Mg3Ni20B6 [Fm-3m] by DFT (r2SCAN) → Drude plasma energy ħΩ_p 2.07 eV, vF,rms 1.91 ×10⁵ m/s, λ × ρ0 25.1 ×10⁻¹⁶ Ω m²
La2TeS [R-3m] by r2SCAN+rVV10 → average QTAIM charge of La 1.50 e, average QTAIM charge of Te -1.36 e, average QTAIM charge of S -1.65 e
Fm-3m Na2S(110) on F-43m ScNiBi(110) by r2SCAN+rVV10 with HSE06 band edges → Ev(Na₂S) - Ev(ScNiBi) -2.93 eV, Ec(Na₂S) - Ec(ScNiBi) 0.452 eV
tetragonal AlGaBaTe₄ [No. 125] by r2SCAN+rVV10 → phonon cut-off frequency ν_max 354 cm^-1, highest LO phonon frequency at Γ 354 cm^-1, first moment of the normalized phonon density of states 129 cm^-1, equivalent Debye temperature for the first phonon frequency moment 248 K, widest phononic band gap 69 cm^-1, E_ZPE 24.0 meV/atom
tetragonal AlHg₂CuS₄ [No. 82], vacancy on the copper sublattice by DD-RSH-CAM → charge-state transition level (0/1-) referenced to the VBM 0.98 eV, charge-state transition level (0/1-) under the CBM 0.79 eV
ScSi/Si (111) Schottky junction, with Pt segregated at the interface by r2SCAN with HSE06 band edges (remark: this method failed its lab check) → n-type SBH 0.55 eV, p-type SBH 0.57 eV
orthorhombic vanadium(III) oxyfluoride (VOF) [No. 62] by r2SCAN+U → size of the O NMR quadrupolar coupling CQ 0.891 MHz, highest NQR transition frequency for O 0.241 MHz, Vzz at the F nucleus -8.15 ×10²¹ V/m², F quadrupolar asymmetry parameter ηQ 0.49
tetragonal BiAu₃Pd₄ [No. 139] by DFT (r2SCAN) → absorption cross section per unit volume of a small sphere in water from 400 to 700 nm 20 μm²/μm³, absorption cross section per unit volume of a small sphere in water from 700 to 1350 nm 4.7 μm²/μm³